DFT results

Crystal, System, Method, Average nearest-neighbor distance [angstrom], Thickness d from the bottommost to the topmost atom [angstrom], Nearest-neighbour distance from a substitution site to the rest of the slab [angstrom]
RhSiTi, "(100)-oriented film, about 12 Å thick, with Ta for the outermost Ti", GGA-PBEsol, 2.432, 11.27, 2.561